How well do first-principles methods describe LiF (Fm-3m)?

Heat capacity at 300 K. Measurements give 40.4 J/(mol K) (heat capacity, 283 K) and 41.6 J/(mol K) (heat capacity, 298 K). Calculations give 42.96 J/(K mol LiF) with PET-OMAD-S (machine-learned potential), 43.8 J/(K mol LiF) with PBEsol, quasi-harmonic to first order, at constant pressure, 43.7 J/(K mol LiF) with PBE, 42.2 J/(K mol LiF) with r2SCAN+rVV10, quasi-harmonic to first order, at constant pressure, with the electrons' part, if any, 42.8 J/(K mol LiF) with r2SCAN, quasi-harmonic to first order, at constant pressure, with the electrons' part, if any, 42.14 J/(K mol LiF) with PBEsol and 40.88 J/(K mol LiF) with LDA.

Electronic dielectric constant. In the lab it is 1.9 (from n squared). Calculations give 1.99 with HSEsol, 1.92 with r2SCAN shifted to the HSE06 gap, 1.96 with B3LYP, 2.114 with LDA, 1.8 with r2SCAN with independent particles and G0W0's gap, on the r2SCAN structure, 2.088 with PBEsol, 1.97 with HSE06, on the structure from r2SCAN, 2.049 with PBE, 1.99 with r2SCAN, 2.05 with revPBE+D3, 1.96 with HSE06, 1.97 with r2SCANh, 1.96 with PBE0 and 1.994 with RPBE+D3.

LO phonon. In the lab it is 657 cm⁻¹ (NaCl structure, 300 K, inelastic neutron scattering), 662 cm⁻¹ (cubic), 665 cm⁻¹ (infrared optical spectra) and 637 cm⁻¹. Calculations give 682 cm⁻¹ with HSE06+D3, 663 cm⁻¹ with r2SCAN+D4, 612 cm⁻¹ with BLYP, 653 cm⁻¹ with revPBE+D3, 619 cm⁻¹ with PBE, 673 cm⁻¹ with r2SCAN+D3, 650 cm⁻¹ with HSE06, 651 cm⁻¹ with PBE0, 646 cm⁻¹ with PBE+D3, 678 cm⁻¹ with r2SCAN0, 659 cm⁻¹ with r2SCAN, 638 cm⁻¹ with PBEsol, 641 cm⁻¹ with B3LYP and 668 cm⁻¹ with LDA.